Calculated properties

Sr₂Pt₃ZnSn₄ (space group P-4m2)
functional: r2SCAN
imaginary part of the interband dielectric function at 3 eV: 5.7
imaginary part of the interband dielectric function at 5 eV: 7.1

MgZrGa (space group I4/mmm)
functional: r2SCAN
imaginary part of the interband dielectric function at 0.5 eV: 41
imaginary part of the interband dielectric function at 0.75 eV: 27
imaginary part of the interband dielectric function at 1 eV: 25
imaginary part of the interband dielectric function at 1.25 eV: 22
imaginary part of the interband dielectric function at 1.5 eV: 20
imaginary part of the interband dielectric function at 2 eV: 17

Zr₂Pd₄Pt (space group C2/m)
functional: r2SCAN
imaginary part of the interband dielectric function at 3 eV: 20
imaginary part of the interband dielectric function at 5 eV: 11

BaAlV₂O₈ (space group P-3m1)
functional: r2SCAN
imaginary part of the interband dielectric function at 0.5 eV: 7.3
imaginary part of the interband dielectric function at 0.75 eV: 2.5
imaginary part of the interband dielectric function at 1 eV: 0.50
imaginary part of the interband dielectric function at 1.25 eV: 0.14
imaginary part of the interband dielectric function at 1.5 eV: 0.15
imaginary part of the interband dielectric function at 2 eV: 0.08